First-principles data

[r²SCAN] Ir6MnNb [No. 187]: 4d-projected local density of states at the Fermi level per eV per niobium atom = 0.23, 3d-projected local density of states at the Fermi level per eV per manganese atom = 0.45, 5d-projected local density of states at the Fermi level per eV per iridium atom = 0.53
[r²SCAN] Sn2IrMg2 [No. 12]: avg. Bader vol. (Mg) = 7.1 Å3, avg. Bader vol. (Ir) = 33.0 Å3, avg. Bader vol. (Sn) = 30.4 Å3
[r2SCAN with spin–orbit coupling] BaSi [No. 63] (remark: The undoped crystal's own electrons and holes change the coefficient by 10 μV/K or more up to 10²⁰ per cm³ at 300 K, up to 10²⁰ at 600 K and up to 10²¹ at 900 K, and the second set's often at heavier doping and lower temperature too. Those values, of which some even have their sign reversed, hang on the overlap, and on giving electrons and holes the same relaxation time. r2SCAN can close a real gap. HSE06 gives these bands no gap): intrinsic c-axis conductivity normalised by the relaxation time τ at 300 K = 120 ×10¹⁸ per Ω m s, intrinsic c-axis conductivity normalised by the relaxation time τ at 600 K = 130 ×10¹⁸ per Ω m s, intrinsic c-axis conductivity normalised by the relaxation time τ at 900 K = 140 ×10¹⁸ per Ω m s
[r2SCAN with spin–orbit coupling] CdH10C8O12 [No. 2], electrons: thermopower at 600 K for a doping level of 1e+18 cm⁻³ = -730 μV K⁻¹, thermopower at 600 K for a doping level of 1e+19 cm⁻³ = -531 μV K⁻¹, thermopower at 600 K for a doping level of 1e+20 cm⁻³ = -332 μV K⁻¹, thermopower at 600 K for a doping level of 1e+21 cm⁻³ = -122 μV K⁻¹
[r²SCAN] magnesium contact to cadmium sulfide (000-1): interface energy per unit area = -1.49 J/m^2
[r2SCAN+rVV10] Fe2SbAs3 [P21]: incompressibility = 112 GPa
[GGA-PBEsol] PbMoTiC [No. 186]: V/N = 15.2 Å3/atom
[r²SCAN] Sr2CaPd4Zn3 [P-4m2]: reflectance (λ = 450 nm) = 46 %, reflectance (λ = 550 nm) = 59 %, reflectance (λ = 633 nm) = 64 %, reflectance (λ = 650 nm) = 65 %
[r²SCAN] Pt9MnTi2 [No. 123]: net spin moment = 0.00 μB/atom
[PBEsol+DMFT] γ-Nb4N3 [No. 139], F-on-N substitution (F_N) (site 1 of 2), site fraction 1/15: largest lasting magnetic moment of any d shell in the paramagnetic regime = 0.085 μ_B, largest unscreened (instantaneous) d-shell local moment = 1.629 μ_B
[r2SCAN+rVV10] SnAl2Cl8 [No. 15]: ΔE_hull = 10 meV/atom, atomization energy per atom = 3.62 eV atom⁻¹, density = 2.49 g cm⁻³, formation energy E_f calculated with spin–orbit coupling (SOC) = -1.668 eV atom⁻¹
[HSE] UCdRb2Te4 [No. 10]: calculated E_gap = 1.38 eV